Calculated properties

CaYZnAl (F-43m) by r²SCAN -> occupation n_4d per Y atom 2.4, yttrium 4d band centre (filled states only, Fermi level at zero) -1.87 eV, occupation n_3d per Zn atom 10, zinc 3d band centre (filled states only, Fermi level at zero) -7.33 eV, occupation n_3p per Al atom 3.0, aluminum 3p band centre (filled states only, Fermi level at zero) -1.60 eV